First-principles data

YNi4Be (space group P6/mmm) was studied in PBEsol, where its net moment per formula unit equals 0.00 μB. Within r2SCAN, Sr7Ca (space group Fm-3m) is found to have a net moment per formula unit of 1.6 μB.